Crystal  Space group  Method  Result
ZrGeO4  I-4m2  PBEsol+U  cell volume (12 atoms) 152.4 Å³; volume per atom 12.70 Å³
hexagonal TiCoSi (titanium cobalt silicide)  P-62m, No. 189  PBE  cell volume 116.7 Å³; number of atoms in the cell 9; volume per atom 12.97 Å³
MnFe5  P-3m1  MACE-MPA-0 (machine-learned potential)  cell volume 69.25 Å³; number of formula units Z 1; volume per atom 11.54 Å³
cubic Zr-Mn-Pt compound ZrMnPt2  Fm-3m, No. 225  r2SCAN  cell volume 272.6 Å³; number of atoms in the cell 16
rock salt yttrium(III) nitride  -  PET-MAD-S 1.6 (machine-learned potential)  cell volume (Z = 4) 118.2 Å³
trigonal TiPtS3Te  P3m1, No. 156  rev-vdW-DF2  cell volume (6 atoms) 124.1 Å³
La8Fe4Ti4SiAs3N12  P4mm  r2SCAN  cell volume (32 atoms) 512.3 Å³
tetragonal SrRu2Ge2 (strontium ruthenium germanide)  I4/mmm, No. 139  MS2  cell volume 190.3 Å³; number of formula units Z 2